{"compound": "Pbcn FeAl3Si2(110) on R-3c Al2O3(0001)", "method": "r2SCAN+rVV10", "remark": "this method failed a lab check: work of separation", "work of separation [J/m²]": 1.82}
{"compound": "Cu2Mo2S5", "space_group": "P-1, #2", "method": "r2SCAN+rVV10", "volume [Å³/atom]": 17.1}
{"compound": "HfSnS2Te2", "space_group": "P3m1", "system": "Bi substituting for Te (site 4 of 4), 1 in 12", "method": "optB88-vdW", "remark": "doubtful: it includes the strain energy of another functional's geometry", "substitution energy [eV]": 1.57}
{"compound": "LiGaSi2O6", "space_group": "C2/c, #15", "method": "r2SCAN meta-GGA", "elastic constant (C44) [GPa]": 88.7, "elastic constant (C55) [GPa]": 79.3, "elastic constant (C66) [GPa]": 61.4, "elastic constant (C15) [GPa]": 32.3, "elastic constant (C25) [GPa]": 9.8, "elastic constant (C35) [GPa]": -10.1}
{"compound": "metallic rhodium (Rh)", "space_group": "P6_3/mmc, #194", "method": "r2SCAN meta-GGA", "density of states within about 0.2 eV of the Fermi level [states/eV per atom]": 1.413, "shear modulus (Hill average) [GPa]": 142.8, "Young's modulus (Hill average) [GPa]": 366.6, "energy relative to the fcc structure [meV/atom]": 22.10, "Poisson's ratio (Hill average)": 0.284, "longitudinal speed of sound in a polycrystal [km/s]": 6.179, "measured": "Rh (fcc, Fm-3m): shear modulus = 147 GPa, Young's modulus = 386.4 GPa (annealed), Poisson's ratio = 0.26 (293 K), longitudinal speed of sound = 6190 m/s (293 K)"}
{"compound": "AgAuS4", "space_group": "P2/c, #13", "system": "(102) face, 2 S termination above AgAu", "method": "r2SCAN meta-GGA", "surface energy [J/m2]": 0.64}
{"compound": "HgIn4Sb4Se", "space_group": "R3m, #160", "system": "on the lattice of HgIn4As4Se", "method": "vdW-DF-C09", "calculated band gap [eV]": 0.00}
{"compound": "Ba2ScO3F", "space_group": "I4mm, #107", "method": "r2SCAN meta-GGA", "electrons per atom (filled shells, Ba 5p)": 5.9, "band centre from the valence band top (filled shells, Ba 5p) [eV]": -10.87, "electrons per atom (filled shells, Sc 3d)": 1.3, "band centre from the valence band top (filled shells, Sc 3d) [eV]": -1.85, "electrons per atom (filled shells, O 2p)": 5.2, "band centre from the valence band top (filled shells, O 2p) [eV]": -1.24}
{"compound": "MoPt2-type VPt2", "system": "-0.75% biaxial strain in the (010) plane", "method": "HSE06 hybrid DFT", "lowest optical phonon at the zone centre (negative if imaginary) [cm⁻¹]": 110.5}
{"compound": "ZnInAlSe4", "space_group": "I-4, #82", "method": "r2SCAN+rVV10", "highest phonon frequency [cm-1]": 384, "highest longitudinal phonon frequency at gamma [cm-1]": 384, "mean phonon frequency [cm-1]": 169, "Debye temperature of the mean phonon frequency [K]": 325, "widest phonon gap [cm-1]": 74, "zero point energy [meV/atom]": 31.5}
{"compound": "Bi2VSe4", "space_group": "C2/m, #12", "method": "r2SCAN+rVV10", "magnetic moment [μB/atom]": 0.43}
{"compound": "TlRuO4Cl", "space_group": "C2/m, #12", "method": "r2SCAN+rVV10", "nearest neighbours (Ru–O) [Å]": 1.68, "nearest neighbours (Tl–O) [Å]": 2.37, "nearest neighbours (Tl–Cl) [Å]": 2.58}
{"compound": "CuNi2Te3", "space_group": "P21/m", "method": "r2SCAN+rVV10", "electrons per atom (filled shells, Cu 3d)": 9.7, "band centre from the Fermi level (filled shells, Cu 3d) [eV]": -3.14, "electrons per atom (filled shells, Ni 3d)": 8.9, "band centre from the Fermi level (filled shells, Ni 3d) [eV]": -2.10, "electrons per atom (filled shells, Te 5s)": 1.9, "band centre from the Fermi level (filled shells, Te 5s) [eV]": -11.75}
{"compound": "Pd5Sn", "space_group": "Cmmm, #65", "method": "r2SCAN meta-GGA", "volume [Å³/atom]": 15.6}
{"compound": "4H-SiC", "space_group": "P63mc", "system": "Ge on Si's site next to O on C's site", "method": "HSE06 hybrid DFT", "transition level above valence band (+2/+1) [eV]": 1.85, "transition level below conduction band (+2/+1) [eV]": 1.29, "transition level above valence band (+1/0) [eV]": 2.19, "transition level below conduction band (+1/0) [eV]": 0.95}
{"compound": "RbLiUBr6", "space_group": "P-31c, #163", "method": "r2SCAN+U", "volume [Å³/atom]": 37.9}